Computed values

| crystal | space group | method | magnetization M [μ_B/atom] |
|---|---|---|---|
| CsKO2 | Imm2 | r2SCAN meta-GGA | 0.00 |